Q: What does G₀W₀@r2SCAN give for PrAsO3 [P21/c, no. 14] (start: r²SCAN) (remark: 4f levels left out)?
A: The least direct gap by G0W0 from r2SCAN is 5.78 eV and the excess of the least direct gap over the band gap by G0W0 from r2SCAN is 0.06 eV.

Q: What does G₀W₀@r2SCAN give for Ga2GeTe [I-42d, no. 122] (start: r²SCAN)?
A: The least direct gap by G0W0 from r2SCAN is 1.16 eV and the excess of the least direct gap over the band gap by G0W0 from r2SCAN is 0.00 eV.